First-principles data

1. Pb₂Be₂MgS₅ (C2/m): PBE unit cell volume (Z = 2) 492.6 Å³